DFT results

Ni3Ge (#194)
functional: r2SCAN
ΔE_f: -0.21 eV atom⁻¹
lab value: Ni3Ge (Pm-3m): formation enthalpy -117 kJ/mol